cubic PrH2 (111)/tetragonal ZrSiO4 (100) by r2SCAN+rVV10 with HSE06 band edges (remark: this method failed a lab check: a barrier's change between two metals on one substrate; 4f levels left out) -> φ_Bn 0.70 eV, φ_Bp 5.79 eV
TaW2N3 [#155] by PET-MAD-S 1.6 (machine-learned potential) -> heat of formation -0.6 eV atom⁻¹
CdSiN2 [#122], conduction-band electrons by HSE06 + spin-orbit coupling -> thermopower at 600 K for a doping level of 1e+18 cm⁻³ -443 μV/K, thermopower at 600 K for a doping level of 1e+19 cm⁻³ -250 μV/K, thermopower at 600 K for a doping level of 1e+20 cm⁻³ -92 μV/K
Nb2TiSnS8 [#2] by rVV10 -> DOS within ~0.4 eV of E_F 0.428 states/eV per atom, G_VRH 24.91 GPa, isotropic Young's modulus in the Voigt–Reuss–Hill (VRH) scheme 61.25 GPa, maximum zone-centre vibrational frequency of the computational cell 323.4 1/cm, ν (Hill average) 0.229
CsLiSrCl4 [P21/m] by r2SCAN+rVV10 shifted to the HSE06 gap -> refractive index at 589 nm for light polarized along b 1.66, refractive index n for 589 nm light polarised nearly normal to the b–c plane 1.67, refractive index at 5° from [001] at a wavelength of 589 nm 1.68
LiVMoF6 [#163] by r2SCAN+U -> heat of formation -3.0 eV atom⁻¹
Y2ZrIr2 [#71] by r²SCAN -> plasma frequency 3.81 eV, v_F,rms 4.18 ×10⁵ m/s, figure of merit ρ_0λ 14.9 ×10⁻¹⁶ Ω m², plasma frequency along the direction where it is lowest 2.59 eV, maximum plasma frequency 4.63 eV, resistivity × MFP along the best axis 11.5 ×10⁻¹⁶ Ω m²
LuBi(BO3)2 [#148], H_i by HSE -> charge-state transition level (1+/1−) referenced to the VBM 3.18 eV, charge-state transition level (1+/1−) under the CBM 2.07 eV
Sc4C2BiP [#187] by r²SCAN -> Bader partial charge averaged over Sc sites 1.70 e, Bader partial charge averaged over C sites -2.20 e, Bader partial charge averaged over Bi sites -0.87 e, Bader partial charge averaged over P sites -1.52 e
Ni2GaAl [#225] by r²SCAN -> K_0 179 GPa
Ti3NbC(100) [#12] by r²SCAN -> surface energy σ 2.1 J/m^2
Ba3Si2As4 [#15] by r2SCAN+rVV10 -> hole mass 2° off the ab-plane normal 0.40 m_0, effective mass of holes in the b direction 0.99 m_0, hole effective mass at 2° from the a axis 5.6 m_0
ZnGa2GeN4 [#121], +4.5% biaxial strain in the (001) plane, other dimensions held by r²SCAN -> strain-induced change in total energy 54.33 meV/atom, mean in-plane stress σ_∥ (positive = tensile) 15.60 GPa
V2P [#62], Va_P⁰, P-rich by r²SCAN -> formation energy of the unrelaxed defect 3.83 eV, total moment difference (final − initial) 0.1 μB
MnIn31As31Se [R3m] by r2SCAN+rVV10 -> heat of formation -0.4 eV atom⁻¹
MnSnMoO6 [#102] by r2SCAN+U -> T_Curie 198 K, T_MF 342 K, asymptotic Curie temperature 182 K, bandwidth of the spin-wave dispersion 226 meV, spin stiffness D 121 meV Å², exchange stiffness A 2.4 pJ/m
orthorhombic ZnGeN2 (100)/trigonal CaMg2N2 (0001) junction by r2SCAN+rVV10 -> W_sep 1.74 J/m^2, d_min (film–substrate) 1.85 angstrom, dipole potential step across the interface 2.07 eV
zinc-blende SiGe [F-43m], Ga on Si's site next to interstitial F, an ordered alloy by r²SCAN (remark: Ga_Si–F_i can rearrange into a lower defect; F_i can rearrange into a lower defect) -> pairing energy (energy cost of separating the pair) for Ga_Si¹⁻ + F_i¹⁻ -> (Ga_Si-F_i)²⁻ -0.34 eV
BaW2TeO9 [#4] by r²SCAN -> conduction-band effective mass along b 1.9 m_0, electron effective mass at 4° from the a axis 3.4 m_0, effective mass of electrons at an angle of 4° to the normal of the ab plane 16 m_0
VRuP [#62], ruthenium-99 Mössbauer spectra by r²SCAN -> chemical isomer shift of Ru relative to ruthenium metal -0.26 mm/s, e²qQ for Ru -0.16 mm/s, principal EFG component V_zz at the Ru site -2.12 ×10²¹ V/m², Ru quadrupolar asymmetry parameter η_Q 0.33
Tl2Co3AcF12 [#148] by r2SCAN+U -> Bader partial charge averaged over Tl sites 0.91 e, Bader partial charge averaged over Co sites 1.71 e, Bader partial charge averaged over Ac sites 2.50 e, Bader partial charge averaged over F sites -0.79 e
TiPt2Al [#123], -3% biaxial strain in the (001) plane, other dimensions held by GGA-PBEsol -> computed band gap 0.0 eV
KV5Se8 [#8] by r²SCAN -> F_vib including zero-point energy at 50 K 30 meV/atom, F_vib including zero-point energy at 100 K 26 meV/atom, F_vib including zero-point energy at 200 K 6 meV/atom, F_vib including zero-point energy at 298 K -24 meV/atom, F_vib including zero-point energy at 600 K -160 meV/atom, F_vib including zero-point energy at 1000 K -400 meV/atom
Hf4InAl [#12] by r²SCAN -> CIE L* 77, CIELAB a* 2, CIELAB b* 3, chroma in the CIE L*a*b* colour space 4